Simulation summary

HfSiO4 in P63mc, constrained to the TiSiO4 lattice | GAM | lowest optical-branch frequency at the BZ center (negative for an imaginary mode) -204.8 cm^-1
Y2InGa3 in Fmmm | r²SCAN | plasma energy 4.38 eV | r.m.s. Fermi speed 6.56 ×10⁵ m/s | ρ_0λ product 17.7 ×10⁻¹⁶ Ω m² | lowest plasma frequency ω_p 3.75 eV | largest principal value of ω_p 4.80 eV | resistivity–mean free path product along the best axis 15.2 ×10⁻¹⁶ Ω m²
Tl2AgBiF6 in C2/m | r2SCAN + SOC | valence-band spin splitting Δ_v 0.00 meV | α (VB spin splitting) 0.00 eV Å | conduction band spin-splitting energy 0.00 meV | spin-splitting coefficient α for conduction electrons 0.00 eV Å
Ba2Sr2As2O in I4/mmm | r²SCAN | density 4.92 g/cc | signed distance to the hull of all other phases (positive above) -59 meV/atom | E_coh per atom 4.20 eV per atom
CsCrP2Se3S4 in C2 | r2SCAN+rVV10 | Cs 5p orbital occupancy per atom 6.0 | DOS-weighted average of E − E_VBM over occupied Cs 5p states -7.63 eV | Cr 3d orbital occupancy per atom 4.7 | DOS-weighted average of E − E_VBM over occupied Cr 3d states -1.86 eV | P 3p orbital occupancy per atom 2.9 | Se 4p orbital occupancy per atom 4.4
Hf4Fe3Ni in Pmmm | r²SCAN | Curie–Weiss θ 398 K
ZrO2 in P42/nmc, +2% uniaxial strain along [001] | r²SCAN | lowest optical-branch frequency at the BZ center (negative for an imaginary mode) 88.68 cm^-1 | directionally averaged lattice thermal conductivity κ_L at 300 K 4.684 W m⁻¹ K⁻¹ | lattice thermal conductivity perpendicular to the c axis at 300 K 5.218 W m⁻¹ K⁻¹ | lattice thermal conductivity in the c direction at 300 K 3.615 W m⁻¹ K⁻¹ | mean phonon thermal conductivity κ_ph at 300 K, excluding phonon-isotope scattering 4.697 W m⁻¹ K⁻¹ [lab value: unstrained ZrO2 (tetragonal (Y-TZP), P42/nmc): thermal conductivity = 3 W/(m K) (ceramic, yttria-stabilised); unstrained ZrO2 (tetragonal, P42/nmc): thermal conductivity = 2.5 W/(m K) (ceramic, 293 K, Y2O3-stabilised (Y-TZP)), thermal conductivity = 3 W/(m K) (ceramic, yttria-stabilised (Y-TZP))]
ZrNb2AlB8 in P6/mmm | r²SCAN | formation enthalpy -0.64 eV per atom